{"formula": "monoclinic BaBi2O4", "sg": "C2/m", "case": "nickel replacing bismuth, site 4i at 0.43 0 0.74", "xc": "r²SCAN+rVV10 with HSE06 band edges", "unpaired electron number in the q = +1 state": 2, "unpaired electron number in the q = 0 state": 1, "unpaired electron number in the q = -1 state": 2}
{"formula": "trigonal Ca3SeS2", "sg": "P-3m1", "case": "lithium replacing calcium, site 2d at 1/3 2/3 0.33", "xc": "r²SCAN with HSE06 band edges", "remark": "further charges may be stable", "unpaired electron number in the q = 0 state": 1, "unpaired electron number in the q = -1 state": 0.00}
{"formula": "In2Ti2O7", "sg": "C2/m", "case": "Co on In's site", "xc": "r²SCAN with HSE06 band edges", "remark": "further charges may be stable", "unpaired electron number in the q = +2 state": 2, "unpaired electron number in the q = 0 state": 4, "unpaired electron number in the q = -1 state": 3}
{"formula": "tetragonal CaZrV2O8", "sg": "I-4m2", "case": "missing zirconium atom", "xc": "r²SCAN with HSE06 band edges", "remark": "further charges may be stable", "unpaired electron number in the q = +2 state": 0.00, "unpaired electron number in the q = +1 state": 1, "unpaired electron number in the q = 0 state": 0.00, "unpaired electron number in the q = -1 state": 1, "unpaired electron number in the q = -3 state": 1, "unpaired electron number in the q = -4 state": 0.00}
{"formula": "brookite titanium dioxide", "sg": "Pbca", "case": "silicon replacing titanium", "xc": "r²SCAN with HSE06 band edges", "unpaired electron number in the q = +3 state": 1, "unpaired electron number in the q = +2 state": 0.00, "unpaired electron number in the q = 0 state": 0.00}
{"formula": "tetragonal AgGaSiS4", "sg": "I-4", "case": "tin replacing gallium", "xc": "r²SCAN with HSE06 band edges", "unpaired electron number in the q = +1 state": 0.00, "unpaired electron number in the q = 0 state": 1, "unpaired electron number in the q = -1 state": 0.00}
{"formula": "tetragonal CuHg2GaS4", "sg": "I-4", "case": "copper-on-mercury antisite, site 2b at 0 0 0.5", "xc": "r²SCAN with HSE06 band edges", "unpaired electron number in the q = 0 state": 1, "unpaired electron number in the q = -1 state": 0.00}
{"formula": "tetragonal Cu2BeSiTe4", "sg": "I-42m", "case": "missing silicon atom", "xc": "r²SCAN+rVV10 with HSE06 band edges", "unpaired electron number in the q = -1 state": 1, "unpaired electron number in the q = -2 state": 0.00}
{"formula": "cubic PtIn6Ge2O9", "sg": "Fm-3m", "case": "europium replacing indium", "xc": "r²SCAN with HSE06 band edges", "unpaired electron number in the q = +2 state": 6, "unpaired electron number in the q = +1 state": 7, "unpaired electron number in the q = 0 state": 8, "unpaired electron number in the q = -1 state": 7}
{"formula": "Ag3NbSe2S2", "sg": "Cmm2", "case": "Cr on Nb's site", "xc": "r²SCAN+rVV10 with HSE06 band edges", "remark": "further charges may be stable", "unpaired electron number in the q = 0 state": 1, "unpaired electron number in the q = -1 state": 2}
{"formula": "orthorhombic Sr3SnAs4", "sg": "Pnma", "case": "sulfur replacing arsenic, site 4c at 0.18 0.25 0.79", "xc": "r²SCAN+rVV10 with HSE06 band edges", "remark": "further charges may be stable", "unpaired electron number in the q = +1 state": 0.00, "unpaired electron number in the q = 0 state": 1}
{"formula": "BaSc2Si3O10", "sg": "P21/m", "case": "V on Sc's site", "xc": "r²SCAN with HSE06 band edges", "remark": "further charges may be stable", "unpaired electron number in the q = +2 state": 0.00, "unpaired electron number in the q = +1 state": 1, "unpaired electron number in the q = 0 state": 2, "unpaired electron number in the q = -1 state": 3}
{"formula": "cubic strontium titanate", "sg": "Pm-3m", "case": "missing titanium atom", "xc": "r²SCAN with HSE06 band edges", "remark": "The perfect crystal gains by a distortion that a defect or a carrier set off in another calculation, so it is probably unstable at 0 K, and these numbers are for the undistorted form", "unpaired electron number in the q = +2 state": 0.00, "unpaired electron number in the q = +1 state": 1, "unpaired electron number in the q = 0 state": 0.00, "unpaired electron number in the q = -4 state": 0.00}
{"formula": "hexagonal SrCaP2", "sg": "P-62m", "case": "silicon replacing phosphorus, site 2e at 0 0 0.19", "xc": "r²SCAN+rVV10 with HSE06 band edges", "unpaired electron number in the q = +1 state": 2, "unpaired electron number in the q = 0 state": 1, "unpaired electron number in the q = -1 state": 0.00}
{"formula": "trigonal Nb3TeI7", "sg": "P3m1", "case": "hydrogen interstitial", "xc": "r²SCAN+rVV10 with HSE06 band edges", "unpaired electron number in the q = +1 state": 0.00, "unpaired electron number in the q = 0 state": 1}
{"formula": "orthorhombic magnesium selenate (MgSeO4)", "sg": "Cmcm", "case": "missing oxygen atom, site 8f at 0 0.24 0.04", "xc": "r²SCAN with HSE06 band edges", "remark": "further charges may be stable", "unpaired electron number in the q = +1 state": 1, "unpaired electron number in the q = 0 state": 0.00}
{"formula": "cubic Na3SbO3", "sg": "I-43m", "case": "nitrogen replacing oxygen", "xc": "r²SCAN with HSE06 band edges", "remark": "further charges may be stable", "unpaired electron number in the q = 0 state": 1, "unpaired electron number in the q = -1 state": 0.00}
{"formula": "SrCa2Te3", "sg": "Immm", "case": "interstitial Sr", "xc": "r²SCAN+rVV10 with HSE06 band edges", "remark": "further charges may be stable", "unpaired electron number in the q = +2 state": 0.00, "unpaired electron number in the q = +1 state": 1}
{"formula": "BiMg2O2(PO4)", "sg": "Pnma", "case": "N on O's site, site 4c at 0.26 0.25 0.31", "xc": "r²SCAN with HSE06 band edges", "unpaired electron number in the q = +1 state": 2, "unpaired electron number in the q = 0 state": 1, "unpaired electron number in the q = -1 state": 0.00}
{"formula": "monoclinic CsKZrS3", "sg": "C2/c", "case": "barium replacing potassium", "xc": "r²SCAN+rVV10 with HSE06 band edges", "remark": "further charges may be stable", "unpaired electron number in the q = +1 state": 0.00, "unpaired electron number in the q = 0 state": 1}
{"formula": "Sr3CaHf4O12", "sg": "Pm", "case": "N on O's site, site 2c at 0.71 0.29 0.69", "xc": "r²SCAN with HSE06 band edges", "remark": "further charges may be stable", "unpaired electron number in the q = +3 state": 2, "unpaired electron number in the q = +2 state": 1, "unpaired electron number in the q = 0 state": 1, "unpaired electron number in the q = -1 state": 0.00}
{"formula": "AgZn3InS5", "sg": "P1", "case": "In vacancy, site 1a at 0.5 0.74 0.2", "xc": "r²SCAN with HSE06 band edges", "remark": "further charges may be stable", "unpaired electron number in the q = +2 state": 1, "unpaired electron number in the q = +1 state": 0.00, "unpaired electron number in the q = -1 state": 0.00, "unpaired electron number in the q = -2 state": 1, "unpaired electron number in the q = -3 state": 0.00}
{"formula": "SrAs2O6", "sg": "P-31m", "case": "La on Sr's site", "xc": "r²SCAN with HSE06 band edges", "unpaired electron number in the q = +1 state": 0.00, "unpaired electron number in the q = 0 state": 1, "unpaired electron number in the q = -1 state": 0.00}
{"formula": "Cu2ZnSnS4", "sg": "Pmn21", "case": "N on S's site, site 2a at 0 0.67 0.38", "xc": "r²SCAN with HSE06 band edges", "remark": "further charges may be stable", "unpaired electron number in the q = 0 state": 1, "unpaired electron number in the q = -1 state": 0.00}